DFT results

| crystal | symmetry | theory | remark | ΔH_mix from the P63/mmc end members Li and Zn [meV/atom] |
|---|---|---|---|---|
| ZnLi7 | No. 187 | PW91 | doubtful: it includes the strain energy of another functional's geometry | -54.98 |